Q: What does r²SCAN give for O₆S₂Sr₄ (space group P1)?
A: The volume of the conventional unit cell is 1262 Å³ and the number of atoms in the cell is 72.

Task: estimate the r²SCAN result for BMgRu₆Zr (space group F-43m).
Answer: cell volume 508.7 Å³ and number of formula units Z 4

Q: What does r²SCAN give for NiAlSi (space group P42/mmc)?
A: The unit cell volume is 82.44 Å³ and the number of formula units Z is 2.

Q: What does PBEsol give for AlAs₃GaIn (space group P3m1)?
A: The unit-cell volume is 147.3 Å³, the number of atoms in the cell is 6 and the volume per atom is 24.55 Å³.

Q: What does PBEsol give for Mn16PbGe (space group C2/m)?
A: The unit cell volume (Z = 2) is 404.3 Å³ and the volume per atom is 11.23 Å³.

Q: What does r2SCAN+D3(BJ) give for Hf₃Se₄Te₂ (space group C2/m)?
A: The volume of the unit cell (18 atoms) is 493.8 Å³.

Task: estimate the r²SCAN result for Sr4Ir4Ga2SnGe (space group I4mm).
Answer: conventional cell volume 578.8 Å³ and number of atoms in the cell 24

Q: What does PBEsol give for CSb₄Zr₄ (space group I4/mmm)?
A: The volume of the conventional unit cell is 537.8 Å³ and the number of atoms in the cell is 18.

Task: estimate the r2SCAN+rVV10 result for Cd₃S₄Zn (space group I-42m).
Answer: unit-cell volume 375.4 Å³, number of formula units Z 2 and volume per atom 23.46 Å³

Task: estimate the PET-MAD-S 1.6 (machine-learned potential) result for AgCl₇Rb₂ (space group C2/m).
Answer: unit-cell volume 613.1 Å³, number of formula units Z 2 and volume per atom 30.66 Å³

Q: What does PBEsol give for CuMgO₂ (space group Cmme)?
A: The volume of the conventional unit cell (Z = 4) is 150.2 Å³.

Task: estimate the r2SCAN+rVV10 result for C₈H₁₀K₄O₁₃ (space group C2).
Answer: unit cell volume 753.9 Å³ and number of atoms in the cell 70